DFT results

At the r²SCAN+rVV10 level, BaInBi [Pnma, orthorhombic] shows a unit cell volume of 451.7 Å³ and a number of formula units Z of 4.

At the r2SCAN level, La2Ru3Zn14 [R-3m, rhombohedral] shows a unit cell volume (hexagonal axes, Z = 3) of 928.5 Å³.

At the PBEsol+D3 level, AlN [P6_3/mmc, hexagonal] shows a unit cell volume of 33.80 Å³, a number of atoms in the cell of 4 and a volume per atom of 8.450 Å³.

At the PET-OMAD-S (machine-learned potential) level, PbGeO3 [Cm, monoclinic] shows a unit cell volume (20 atoms) of 304.2 Å³.

According to r²SCAN+rVV10, Pd2OsTe6 [P-31m] has a unit cell volume (Z = 1) of 219.6 Å³.

According to PBEsol, Li2GeTeO6 [R3, rhombohedral] has a unit cell volume (hexagonal axes, 30 atoms) of 314.1 Å³.

According to PET-OMat-S (machine-learned potential), Ta2Mo3CrN6 [C2/m, monoclinic] has a unit cell volume (24 atoms) of 241.4 Å³.

According to PBEsol+U, B-V2O5 has a unit cell volume of 283.1 Å³ and a number of formula units Z of 4.

According to PBE, AgCu2Al [Fm-3m] has a unit cell volume of 227.2 Å³ and a number of atoms in the cell of 16.

At the r2SCAN level, RbCd4Bi3 [P4/mmm, tetragonal] shows a unit cell volume of 266.1 Å³ and a number of formula units Z of 1.

According to PET-OMat-S (machine-learned potential), LaY5P2As4 [C2/m, monoclinic] has a unit cell volume of 597.4 Å³ and a number of formula units Z of 2.

At the PBEsol level, HfCrNb2C4 [C2/m, monoclinic] shows a unit cell volume of 171.9 Å³ and a number of atoms in the cell of 16.